First-principles data

- monoclinic Ga3Au3Ca [No. 11], point defect S(i): r2SCAN meta-GGA (remark: with one Au atom pushed out of its site) effective volume of one added sulfur atom 29.8 Å3